Crystal; Space group; Method; Remark; Result
CrNi₆Ir; I4/mmm; r²SCAN + spin-orbit coupling; -; Cr orbital moment for magnetization along the c axis 0.028 Bohr magnetons
Rb₃Cd₂CrCl₉; C2/m; r²SCAN + spin-orbit coupling; -; orbital magnetic moment of chromium with spins along [1 0 −0.79] -0.032 Bohr magnetons
FePd9Sn2; P4/mmm; r²SCAN + spin-orbit coupling; -; "Fe orbital moment for magnetization along the c axis 0.050 Bohr magnetons; orbital moment per Fe atom (M ∥ a) 0.050 Bohr magnetons"
BaPtGeO6; P312; r²SCAN + spin-orbit coupling; may be wrong, to judge by measurements; "Pt orbital moment for magnetization along the c axis 0.085 Bohr magnetons; O orbital moment for magnetization along the c axis 0.015 Bohr magnetons; orbital moment μ_L of Pt with magnetisation parallel to [1 1̄ 0] 0.116 Bohr magnetons; orbital moment μ_L of O with magnetisation parallel to [1 1̄ 0] 0.015 Bohr magnetons"